Calculated properties

rhombohedral AgRu2 (R32)
functional: PBEsol+DMFT
γ_el: 14.826 mJ/(mol K²)

tetragonal Ni8Pt (100) (I4/mmm), 7.5 Å film
functional: PBEsol+DMFT
γ_el: 229.05 mJ/(mol K²)

MgRuCo2C (P4/mmm)
functional: PBEsol+DMFT
γ_el: 28.995 mJ/(mol K²)

tetragonal Nb2TiGe2 (P4/mbm)
functional: PBEsol+DMFT
γ_el: 3.950 mJ/(mol K²)

ZrCo4Cu (F-43m)
functional: PBEsol+DMFT
γ_el: 73.02 mJ/(mol K²)

hexagonal Co3RuLa2 (P63/mmc)
functional: PBEsol+DMFT
γ_el: 16.452 mJ/(mol K²)

NbIr8 (I4/mmm)
functional: PBEsol+DMFT
γ_el: 17.883 mJ/(mol K²)

tetragonal Mo2Hf2CN3 (P4/mmm)
functional: PBEsol+DMFT
γ_el: 12.344 mJ/(mol K²)